Simulation summary

orthorhombic I3Cl in No. 36 was studied in r2SCAN+rVV10, where its electron effective mass along c equals 1.6 m₀, its conduction-band effective mass along b equals 3.8 m₀ and its a-axis electron effective mass equals 8.3 m₀. Within r2SCAN+rVV10, monoclinic Cs2Ac2USe6 in No. 12 is found to have an a-axis electron effective mass of 4.6 m₀ and a conduction-band effective mass along b of 14 m₀. Within r2SCAN meta-GGA, Na3SrB5O10 in P-1 is found to have an electron effective mass at 12° from [1−10] of 0.50 m₀, an electron effective mass at 21° from [11−1] of 0.54 m₀ and an electron effective mass at 10° from [011] of 0.71 m₀. Within r2SCAN+U, orthorhombic TlTi2F7 in No. 65 is found to have an electron effective mass along c of 2.4 m₀ and an a-axis electron effective mass of 19 m₀. monoclinic CdAl2GeO6 in No. 15 was studied in r2SCAN meta-GGA, where its m_e* at 5° from the ab-plane normal equals 0.36 m₀, its conduction-band effective mass along b equals 0.40 m₀ and its electron effective mass in a direction tilted 5 degrees from the a axis equals 0.43 m₀. Within r2SCAN meta-GGA, monoclinic YWN3 in No. 11 is found to have a conduction-band effective mass along b of 0.44 m₀, an effective mass of electrons at an angle of 32° to the crystallographic c axis of 0.74 m₀ and a conduction-band effective mass 32° off the bc-plane normal of 1.1 m₀. monoclinic Na2CdSnSe2S2 in No. 5 was studied in r2SCAN+rVV10, where its m_e* at 4° from the ab-plane normal equals 0.30 m₀, its conduction-band effective mass along b equals 0.38 m₀ and its electron effective mass in a direction tilted 4 degrees from the a axis equals 0.42 m₀. CdO in P63/mmc was studied in r2SCAN meta-GGA, where its conduction-band effective mass parallel to the ab plane equals 0.10 m₀ and its electron effective mass along c equals 0.18 m₀. Experimentally, CdO (Fm-3m) has an electron mass of 0.2 m_e (300 K) and an electron mass of 0.14 m_e.